SnPt3Se8 (C2/m)
functional: r2SCAN+D3(BJ)
unit cell volume (24 atoms): 544.6 Å³

CaSn2Ge2 (P-3m1)
functional: PBE+D3(BJ)
unit cell volume (5 atoms): 128.1 Å³

La3Pd4Zn4 (Immm)
functional: r²SCAN
unit cell volume (22 atoms): 450.1 Å³

breathing pyrochlore CuInCr4S8
functional: r²SCAN
unit cell volume: 1023 Å³
number of atoms in the cell: 56

ZrSc3N4 (Pm-3m)
functional: PET-OMAD-S (machine-learned potential)
unit cell volume: 90.10 Å³
number of atoms in the cell: 8
volume per atom: 11.26 Å³

AgCuVSO3 (P1)
functional: HSE
unit cell volume: 113.8 Å³
number of formula units Z: 1
volume per atom: 16.25 Å³

In2Al2N3As (Cm)
functional: LDA
unit cell volume (Z = 2): 239.2 Å³

V3Ta2NbC6 (P4mm)
functional: SevenNet-0 (machine-learned potential)
unit cell volume: 122.9 Å³
number of atoms in the cell: 12

BaMg2FeTe4Br (I4/mcm)
functional: GGA-PBE
unit cell volume: 1045 Å³
number of atoms in the cell: 36

ZnTe (P4_2/mnm)
functional: HSE
unit cell volume (8 atoms): 244.6 Å³
volume per atom: 30.58 Å³

Al2Se3 (Cmc21)
functional: HSEsol
unit cell volume: 493.6 Å³
number of atoms in the cell: 20

InSnO3 (P-31m)
functional: PET-OMat-S (machine-learned potential)
unit cell volume (Z = 2): 178.3 Å³

CaAl2O4 (P6_322)
functional: MS2
unit cell volume (14 atoms): 186.4 Å³
volume per atom: 13.32 Å³

Nb2N2SO (P-1)
functional: MACE-MPA-0 (machine-learned potential)
unit cell volume: 152.4 Å³
number of atoms in the cell: 12

TaVS5 (C2/m)
functional: PET-MAD-S 1.6 (machine-learned potential)
unit cell volume (28 atoms): 773.3 Å³

LiAlSiS4 (I-4)
functional: r2SCAN+rVV10
unit cell volume: 292.6 Å³
number of atoms in the cell: 14
volume per atom: 20.90 Å³

MgCd3O4 (Pmmm)
functional: SevenNet-0 (machine-learned potential)
unit cell volume: 102.2 Å³
number of formula units Z: 1

Sr2TiSnO6 (Fm-3m)
functional: rigid-ion Morse (force field)
unit cell volume: 509.4 Å³
number of formula units Z: 4

PtTe (Cmcm)
functional: r²SCAN
unit cell volume (Z = 4): 178.7 Å³
volume per atom: 22.34 Å³

Ti3B4O (R-3m)
functional: r²SCAN
unit cell volume (hexagonal axes, 24 atoms): 212.2 Å³

MnInPuCl6 (P-31c)
functional: r2SCAN+U+rVV10
unit cell volume: 538.4 Å³
number of atoms in the cell: 18
volume per atom: 29.91 Å³

NdOF (Pnma)
functional: r²SCAN
unit cell volume: 166.8 Å³
number of atoms in the cell: 12

AgAl (P4/nmm)
functional: r²SCAN
unit cell volume: 65.99 Å³
number of atoms in the cell: 4

HgCl (P21/c)
functional: r2SCAN+rVV10
unit cell volume: 207.8 Å³
number of atoms in the cell: 8